We ran r²SCAN+rVV10 on C32H34B2N4O4 in P-1 and found that its O 2p orbital occupancy per atom is 4.9, its O 2p-band center vs. VBM (occupied states) is -4.57 eV, its N 2p orbital occupancy per atom is 3.4 and its N 2p-band center vs. VBM (occupied states) is -4.12 eV.

When GaVO3 in No. 62 is calculated with r²SCAN+U, the O 2p orbital occupancy per atom is 5.0 and the O 2p-band center vs. VBM (occupied states) is -4.46 eV.

When SrCu2GeS4 in C2 is calculated with r2SCAN, the Cu 3d orbital occupancy per atom is 9.8, the Cu 3d-band center vs. VBM (occupied states) is -2.01 eV, the Ge 4s orbital occupancy per atom is 1.2, the Ge 4s-band center vs. VBM (occupied states) is -10.99 eV, the Ge 4p orbital occupancy per atom is 2.2 and the S 3p orbital occupancy per atom is 4.9.

When La4AuGe in No. 62 is calculated with r2SCAN, the La 5d orbital occupancy per atom is 2.2, the lanthanum 5d band centre (filled states only, Fermi level at zero) is -1.47 eV, the La 4f orbital occupancy per atom is 0.1, the lanthanum 4f band centre (filled states only, Fermi level at zero) is -1.23 eV, the Au 5d orbital occupancy per atom is 9.4 and the gold 5d band centre (filled states only, Fermi level at zero) is -4.91 eV.

When Li4La3Ge4 in No. 71 is calculated with r2SCAN, the La 5d orbital occupancy per atom is 2.1, the lanthanum 5d band centre (filled states only, Fermi level at zero) is -1.68 eV, the La 4f orbital occupancy per atom is 0.1, the lanthanum 4f band centre (filled states only, Fermi level at zero) is -0.95 eV, the Ge 4s orbital occupancy per atom is 1.4 and the germanium 4s band centre (filled states only, Fermi level at zero) is -7.56 eV.

When Cs2KIrI6 in No. 225 is calculated with r²SCAN+rVV10, the Cs 5p orbital occupancy per atom is 6.0, the Cs 5p-band center vs. VBM (occupied states) is -7.67 eV, the K 3p orbital occupancy per atom is 6.0, the K 3p-band center vs. VBM (occupied states) is -13.65 eV, the Ir 5d orbital occupancy per atom is 8.0 and the Ir 5d-band center vs. VBM (occupied states) is -1.99 eV.

When Ba4SnP in P4/mmm is calculated with r2SCAN, the Ba 5p orbital occupancy per atom is 6.0, the barium 5p band centre (filled states only, Fermi level at zero) is -14.61 eV, the Sn 5s orbital occupancy per atom is 1.7, the tin 5s band centre (filled states only, Fermi level at zero) is -6.61 eV, the Sn 5p orbital occupancy per atom is 4.4 and the tin 5p band centre (filled states only, Fermi level at zero) is -1.19 eV.

We ran r2SCAN on Ti7Co6 in R-3m and found that its Ti 3d orbital occupancy per atom is 3.0, its titanium 3d band centre (filled states only, Fermi level at zero) is -1.81 eV, its Co 3d orbital occupancy per atom is 7.9 and its cobalt 3d band centre (filled states only, Fermi level at zero) is -2.10 eV.

We ran r2SCAN on Cu2TeS in P-4m2 and found that its Cu 3d orbital occupancy per atom is 9.6, its copper 3d band centre (filled states only, Fermi level at zero) is -2.69 eV, its Te 5s orbital occupancy per atom is 1.8, its tellurium 5s band centre (filled states only, Fermi level at zero) is -11.49 eV, its Te 5p orbital occupancy per atom is 4.4 and its tellurium 5p band centre (filled states only, Fermi level at zero) is -2.99 eV.

We ran r2SCAN on MgHfNi2Bi2 in No. 122 and found that its Bi 6p orbital occupancy per atom is 4.0 and its Bi 6p-band center vs. VBM (occupied states) is -3.94 eV.

We ran r2SCAN on Ba2PtGa3 in No. 69 and found that its Ba 5p orbital occupancy per atom is 6.0, its barium 5p band centre (filled states only, Fermi level at zero) is -13.68 eV, its Pt 5d orbital occupancy per atom is 9.2, its platinum 5d band centre (filled states only, Fermi level at zero) is -2.95 eV, its Ga 4s orbital occupancy per atom is 1.3 and its gallium 4s band centre (filled states only, Fermi level at zero) is -6.23 eV.

We ran r2SCAN on Ag2AuSn4 in No. 12 and found that its Ag 4d orbital occupancy per atom is 9.8, its silver 4d band centre (filled states only, Fermi level at zero) is -5.39 eV, its Au 5d orbital occupancy per atom is 9.6, its gold 5d band centre (filled states only, Fermi level at zero) is -5.32 eV, its Sn 5s orbital occupancy per atom is 1.7 and its tin 5s band centre (filled states only, Fermi level at zero) is -7.08 eV.

When C10H12N2O3S in No. 2 is calculated with r²SCAN+rVV10, the C 2p orbital occupancy per atom is 2.8, the C 2p-band center vs. VBM (occupied states) is -4.75 eV, the H 1s orbital occupancy per atom is 0.7, the H 1s-band center vs. VBM (occupied states) is -5.20 eV, the O 2p orbital occupancy per atom is 4.7 and the O 2p-band center vs. VBM (occupied states) is -3.77 eV.

We ran r2SCAN on Sr2MgCu6Zn in No. 12 and found that its Cu 3d orbital occupancy per atom is 9.8, its copper 3d band centre (filled states only, Fermi level at zero) is -3.06 eV, its Zn 3d orbital occupancy per atom is 10 and its zinc 3d band centre (filled states only, Fermi level at zero) is -7.45 eV.

We ran r²SCAN+U on β-nickel diarsenate and found that its Ni 3d orbital occupancy per atom is 8.2, its Ni 3d-band center vs. VBM (occupied states) is -2.19 eV, its As 4s orbital occupancy per atom is 0.5, its As 4s-band center vs. VBM (occupied states) is -8.98 eV, its As 4p orbital occupancy per atom is 1.2 and its As 4p-band center vs. VBM (occupied states) is -5.27 eV.

When Y8CO4N3 in R-3m is calculated with r2SCAN, the N 2p orbital occupancy per atom is 4.1 and the nitrogen 2p band centre (filled states only, Fermi level at zero) is -4.01 eV.

We ran r²SCAN+rVV10 on CeUH2Cl4 in No. 187 and found that its U 5f orbital occupancy per atom is 3.2, its U 5f-band center vs. VBM (occupied states) is -0.38 eV, its H 1s orbital occupancy per atom is 1.1, its H 1s-band center vs. VBM (occupied states) is -4.35 eV, its Cl 3p orbital occupancy per atom is 5.3 and its Cl 3p-band center vs. VBM (occupied states) is -5.21 eV.

We ran r2SCAN on Sr2Pd2Si in No. 15 and found that its Pd 4d orbital occupancy per atom is 9.5, its palladium 4d band centre (filled states only, Fermi level at zero) is -3.37 eV, its Si 3p orbital occupancy per atom is 3.4 and its silicon 3p band centre (filled states only, Fermi level at zero) is -2.79 eV.

When X2-lutetium orthosilicate in No. 15 is calculated with r2SCAN, the Lu 5d orbital occupancy per atom is 1.2, the Lu 5d-band center vs. VBM (occupied states) is -2.80 eV, the Lu 4f orbital occupancy per atom is 14, the Lu 4f-band center vs. VBM (occupied states) is -1.65 eV, the Si 3p orbital occupancy per atom is 0.9 and the Si 3p-band center vs. VBM (occupied states) is -4.22 eV.

We ran r²SCAN+U on CuIrTeO6 in No. 15 and found that its Cu 3d orbital occupancy per atom is 9.2, its copper 3d band centre (filled states only, Fermi level at zero) is -4.10 eV, its Ir 5d orbital occupancy per atom is 6.6, its iridium 5d band centre (filled states only, Fermi level at zero) is -3.52 eV, its Te 5s orbital occupancy per atom is 0.8 and its tellurium 5s band centre (filled states only, Fermi level at zero) is -10.51 eV.

When Rb4Np3PuSe8 in R-3m is calculated with r²SCAN+rVV10, the Pu 5f orbital occupancy per atom is 5.3, the Pu 5f-band center vs. VBM (occupied states) is -1.03 eV, the Se 4p orbital occupancy per atom is 4.7 and the Se 4p-band center vs. VBM (occupied states) is -2.86 eV.

We ran r2SCAN on Ta2CrMn8Al in No. 8 and found that its Ta 5d orbital occupancy per atom is 4.2, its tantalum 5d band centre (filled states only, Fermi level at zero) is -2.25 eV, its Cr 3d orbital occupancy per atom is 5.0, its chromium 3d band centre (filled states only, Fermi level at zero) is -2.07 eV, its Mn 3d orbital occupancy per atom is 5.7 and its manganese 3d band centre (filled states only, Fermi level at zero) is -2.85 eV.

When ScCoGa in No. 12 is calculated with r2SCAN, the Sc 3d orbital occupancy per atom is 1.8, the scandium 3d band centre (filled states only, Fermi level at zero) is -1.95 eV, the Co 3d orbital occupancy per atom is 7.9, the cobalt 3d band centre (filled states only, Fermi level at zero) is -2.07 eV, the Ga 4s orbital occupancy per atom is 1.2 and the gallium 4s band centre (filled states only, Fermi level at zero) is -6.80 eV.

We ran r2SCAN on NbVWMo2 in P21/m and found that its Mo 4d orbital occupancy per atom is 5.2 and its molybdenum 4d band centre (filled states only, Fermi level at zero) is -2.43 eV.